Simulation summary

r²SCAN gives Si13C (I-4m2) a conventional cell volume of 519.9 Å³, a number of atoms in the cell of 28 and a volume per atom of 18.57 Å³. HSE predicts that LaInTeSe (#6) has a unit cell volume (12 atoms) of 347.4 Å³.